DFT results

| Crystal | Space group | Functional | Result |
|---|---|---|---|
| InBi2 | P6/mmm | SevenNet-0 (machine-learned potential) | volume of the unit cell (Z = 1) 94.01 Å³ |
| ZrS3 | P2_1/m, #11 | DFT-LDA | volume of the conventional unit cell (8 atoms) 156.9 Å³ |
| COSe | R3m, #160 | r2SCAN+rVV10 | volume of the unit cell (hexagonal axes, Z = 3) 198.7 Å³; volume per atom 22.08 Å³ |
| PbO | P6_3/mmc, #194 | r2SCAN meta-GGA | volume of the conventional unit cell 69.73 Å³; number of atoms in the cell 4 |
| Ti2ZrMoSi4 | C2/m, #12 | MACE-MPA-0 (machine-learned potential) | unit cell volume 255.2 Å³; number of formula units Z 2 |
| rock-salt ScN | Fm-3m | DFT (PBEsol) | unit cell volume (Z = 4) 89.47 Å³ |
| VAl | Cmmm, #65 | DFT-LDA | cell volume V (4 atoms) 54.01 Å³ |
| HfO2 | C2/m, #12 | PET-OMAD-S (machine-learned potential) | volume of the unit cell 257.4 Å³; number of formula units Z 6 |